crystal; space group; case; observed; functional; remark; result
C₁₄H₁₂CoN₄O₅; C2/m, No. 12; -; -; r2SCAN+rVV10; -; "electrons per atom (filled shells, N 2p) 3.1; band centre from the valence band top (filled shells, N 2p) -6.08 eV; electrons per atom (filled shells, H 1s) 0.6; band centre from the valence band top (filled shells, H 1s) -7.52 eV"
PuO₂H₂Br; P2₁/m, No. 11; -; -; r²SCAN; -; "electron density of states mass 6.9 m_e; effective density of conduction states at 300 K 4.5e+20 per cm³; distance to the next conduction band of its spin 0.11 eV; hole density of states mass 28 m_e; effective density of valence states at 300 K 3.6e+21 per cm³; distance to the next valence band of its spin 0.00 eV"
Cu₄B₄TeSe₇; P2, No. 3; -; -; HSE; -; volume 17.5 Å³ per atom
LaMg9Ni3; C2/m; -; -; r²SCAN; -; "absorption of a small sphere in water (400 to 700 nm) 17 μm²/μm³; absorption of a small sphere in water (700 to 1350 nm) 5.1 μm²/μm³"
Bi2Fe2Al2O9; Pbam; -; -; r2SCAN+U; -; "hole mass (along a) 4.3 m_e; hole mass (along b) 5.4 m_e; hole mass (along c) 13 m_e"
Sr12Bi4PN3; Im-3m; -; -; r²SCAN; -; r2SCAN gap without the coupling 0.62 eV
SnInCo; P4mm, No. 99; at 4 GPa; -; r²SCAN; -; "lattice constant a 3.070 Å; lattice constant c 11.59 Å; density 8.889 g/cm³; mean distance to the nearest neighbour 2.739 Å; mean distance from the Co site to its 12 nearest neighbours 2.808 Å"
pyrite-type MnTe2; Pa-3; (210) surface, ending in Mn over Te and, on the other side, ending in Te over Te and Mn; -; r2SCAN+rVV10; -; "mean surface energy 0.58 J/m²; mean tensile surface stress averaged over directions 0.9 N/m"
monoclinic NbAlO₄; -; +1.5% uniaxial strain along [010]; -; AM05; -; mean electron effective mass 1.27 electron masses
Cr2Ta2C3; P-1; -; -; LDA; -; density of states within about 0.4 eV of the Fermi level 0.503 states/eV per atom
GaCuPdIr; F-43m, No. 216; +2% biaxial strain in the (001) plane; -; rSCAN; -; volume 13.7 Å³ per atom
PdBaAs; P6₃/mmc, No. 194; -; -; r2SCAN+rVV10; -; "wavelength (dip in reflectance) 660 nm; reflectance (dip in reflectance) 40 %"
CoTbSi₃; I4mm, No. 107; -; -; r²SCAN; -; "colour CIELAB (L*) 80; colour CIELAB (a*) 1; colour CIELAB (b*) 1; colour CIELAB (C*) 1"
Cu₂AuLa; R3m, No. 160; -; -; GGA-PBEsol; -; "elastic constant C13 65.87 GPa; elastic constant C33 121.5 GPa; elastic constant C44 26.71 GPa; Poisson's ratio (Hill average) 0.351; longitudinal speed of sound in a polycrystal 3.660 km/s; transverse speed of sound in a polycrystal 1.754 km/s"
InSeO₃Cl; Pbca, No. 61; -; -; r2SCAN+rVV10; -; isochoric specific heat at 298 K 0.432 J/(g K)
Ca4AsTe2Br; P2/m; -; -; r2SCAN+rVV10; -; volume 29.6 Å³ per atom
SnGaKSe₄; I222, No. 23; on the r2SCAN+rVV10 structure; SnGaKSe4 (γ, cubic, Pa-3): band gap 2.1 eV; G0W0@PBE; -; theoretical band gap 3.04 eV
Zn₂AgBO₄; I-42m, No. 121; -; -; r²SCAN; -; bulk modulus 165 GPa
LaSi2P6; Cmc21; (130) surface, ending in 3 P over LaSiP2, LaSiP, P, 3 P, P, LaP, P, LaSiP, Si2P2, SiP, P, SiP, P, SiP3, SiP3, P, SiP, P, SiP, Si2P2, LaSiP, P, LaP, P, 3 P, P, LaSiP, LaSiP2, 3 P and P, from the bulk band edges; -; r²SCAN; -; surface electron affinity 3.74 eV
RuCu₂NaCl₈; P-1, No. 2; -; -; r2SCAN+U+rVV10; -; "electrons per atom (filled shells, Cu 3d) 9.6; band centre from the valence band top (filled shells, Cu 3d) -2.72 eV; electrons per atom (filled shells, Ru 4d) 6.3; band centre from the valence band top (filled shells, Ru 4d) -3.57 eV; electrons per atom (filled shells, Cl 3p) 5.4; band centre from the valence band top (filled shells, Cl 3p) -3.14 eV"
Na2Zn3Al; R-3m; -; -; r2SCAN, intrinsic part, bands filled at 300 K; -; spin Hall conductivity in r2SCAN 66 ħ/e S/cm
Hf₅Si₃; P6₃/mcm, No. 193; -; -; r²SCAN; -; "compliances at 0 K (S11 + S12) 2.69 1/TPa; compliances at 0 K (S13) -0.57 1/TPa; compliances at 0 K (S33) 3.81 1/TPa"
V₃CaO₅; P2₁/m, No. 11; -; -; r2SCAN+U; has imaginary modes; "most imaginary phonon frequency -89 cm-1; highest phonon frequency 644 cm-1"
Hf2FeCu3Al2; P3m1; -; -; r²SCAN; -; theoretical band gap 0.00 eV